First-principles data

Crystal, Symmetry, Method, "Unit cell volume (hexagonal axes, Z = 6) [Å³]"
GaGeBi, No. 166, r2SCAN meta-GGA, 521.8